DFT results

* Al2Au2AgSc (space group P-3m1): r2SCAN energy above the convex hull 39 meV atom⁻¹, cohesive energy 4.03 eV per atom, N(EF) 0.43 per eV per atom, unenhanced Sommerfeld coefficient γ 6.12 mJ/(mol K²), density 9.58 g/cc, SOC-corrected formation energy -0.567 eV per atom
* Ru3OsGa4Al4 (space group P4mm): r²SCAN, harmonic, at constant volume CV(298 K) from r2SCAN harmonic phonons 269 J/(mol K)
* ScC (space group Pmmn): r²SCAN, harmonic first phonon band gap edge ratio from r2SCAN (upper/lower, 1 when there is no gap) 1.4, vibrational zero-point energy at the r²SCAN level 70.2 meV atom⁻¹, r2SCAN phonon entropy Sph(298 K) 32.6 J/(mol K)
* Bi10Te3 (space group R-3m): r²SCAN+rVV10 isochoric heat capacity CV at T = 50 K 218 J/(mol K), isochoric heat capacity CV at T = 100 K 290 J/(mol K), isochoric heat capacity CV at T = 200 K 315 J/(mol K), isochoric heat capacity CV at T = 298 K 320 J/(mol K), isochoric heat capacity CV at T = 600 K 324 J/(mol K), isochoric heat capacity CV at T = 1000 K 324 J/(mol K)
* Ga2ZnBa5 (space group I4/mcm): r2SCAN energy above the convex hull 31 meV atom⁻¹, cohesive energy 2.44 eV per atom, N(EF) 0.62 per eV per atom, unenhanced Sommerfeld coefficient γ 11.68 mJ/(mol K²), density 4.47 g/cc
* CsV2I8 (space group P-1): r²SCAN+U+rVV10 energy above the convex hull 108 meV atom⁻¹, N(EF) 0.58 per eV per atom, unenhanced Sommerfeld coefficient γ 15.0 mJ/(mol K²), density 4.48 g/cc, SOC-corrected formation energy -0.655 eV per atom
* Zn3Hf3C (space group Fd-3m): r2SCAN vibrational entropy at 50 K 21.0 J/(mol K), vibrational entropy at 100 K 77.0 J/(mol K), vibrational entropy at 200 K 165.9 J/(mol K), vibrational entropy at 298 K 226.1 J/(mol K), vibrational entropy at 600 K 341.6 J/(mol K), vibrational entropy at 1000 K 429.1 J/(mol K)
* Ba3ZrF10 (space group Cmcm): r2SCAN isochoric heat capacity CV at T = 50 K 78 J/(mol K), isochoric heat capacity CV at T = 100 K 172 J/(mol K), isochoric heat capacity CV at T = 200 K 273 J/(mol K), isochoric heat capacity CV at T = 298 K 309 J/(mol K), isochoric heat capacity CV at T = 600 K 339 J/(mol K), isochoric heat capacity CV at T = 1000 K 346 J/(mol K)